Q: What does r2SCAN+rVV10 give for Sr₂PdAu₃Bi₄ [P-4m2, no. 115]?
A: The density is 10.5 g/cm³.

Task: estimate the r2SCAN+rVV10 result for non-crystalline Ta₁₁.₁Ti₈.₆Si₇.₁Nb₄O₆₉.₂ (remark: a learned potential made the glass).
Answer: density 4.864 g/cm³, Young's modulus 85.604 GPa, mean coordination of the cations 5.071, mean bond length 1.869 Å and formation energy -3.039 eV/atom

Q: What does DFT (r2SCAN) give for TiAuZn [P63/mmc]?
A: The formation energy is -0.4 eV per atom.

Task: estimate the r2SCAN+rVV10 result for Pu₂BrCl₅ [Pm, no. 6].
Answer: volume 26 Å³ per atom

Task: estimate the DFT (r2SCAN) result for Mg₃PdIn [C2/m, no. 12].
Answer: states at the Fermi level 0.25 per eV per atom

Task: estimate the r2SCAN+rVV10 with HSE06 band edges result for an InSe/HfNI heterobilayer (remark: this method failed a lab check: barrier for holes).
Answer: hole barrier from the lower sheet into the upper 1.20 eV

Task: estimate the DFT (r2SCAN) result for SrRhIrSi₂ [I-4m2, no. 119].
Answer: mean Bader basin volume (Sr) 16.9 Å³, mean Bader basin volume (Rh) 19.4 Å³, mean Bader basin volume (Ir) 23.4 Å³ and mean Bader basin volume (Si) 14.9 Å³

Q: What does DFT (r2SCAN) give for the (110) surface of SrSiN2 [P21/c] (ending in N over Si, N and Sr)?
A: The calculated gap at face is 2.35 eV.